Calculated properties

r²SCAN+rVV10 gives amorphous Nb50Hf25La25 oxide (remark: a learned potential made the glass) an average Z*(Hf) of 5.15 e, an average Z*(La) of 4.46 e, an average Z*(Nb) of 5.77 e and an average Z*(O) of -2.48 e.
r²SCAN+rVV10 gives amorphous Si25Te40Se35 (remark: a learned potential made the glass) an average Z*(Se) of -1.30 e, an average Z*(Si) of 2.19 e and an average Z*(Te) of -0.24 e.
r²SCAN+rVV10 predicts that amorphous In49Ga32Mg12Zn7 oxide (remark: a learned potential made the glass) has an average Z*(Ga) of 2.90 e, an average Z*(In) of 3.22 e, an average Z*(Mg) of 2.08 e, an average Z*(O) of -2.07 e and an average Z*(Zn) of 2.16 e.